Computed values

We ran DFT (PBEsol) on antifluorite Mg$_{2}$Ge and found that its volume of the conventional unit cell (Z = 4) is 257.4 Å³.
We ran r2SCAN meta-GGA on BaCuRuAs$_{2}$ (space group I$\bar{4}$m2, No. 119) and found that its volume of the conventional unit cell is 213.5 Å³ and its number of atoms in the cell is 10.